[PBEsol] Si₅C₃Sn₂ (space group Cm): cell volume (Z = 2) = 314.4 Å³
[HSE12] Ga₂AsTe (space group P6₃/mmc): cell volume = 172.9 Å³, number of formula units Z = 2
[SevenNet-0 (machine-learned potential)] LiFeF₄ (space group I4₁/amd) (remark: not the ground state): cell volume = 277.2 Å³, number of formula units Z = 4
[PET-MAD-S 1.6+D3(BJ) (machine-learned potential)] Zn₂SeS (space group P4̄m2): cell volume = 83.14 Å³, number of atoms in the cell = 4
[LDA] In₂SeS (space group Pmn2₁) (remark: doubtful: it relaxed to a cell whose proportions differ from the given one's by over 8%): cell volume (8 atoms) = 189.2 Å³
[HSE06] Hf₂TiMo₉ (space group Immm): cell volume (Z = 2) = 389.0 Å³, volume per atom = 16.21 Å³
[r2SCAN] AgAu5Cu (space group Imm2): cell volume = 234.1 Å³, number of atoms in the cell = 14
[HSEsol] Pt₂Ni₃Pb₄ (space group P3m1): cell volume (9 atoms) = 163.9 Å³, volume per atom = 18.21 Å³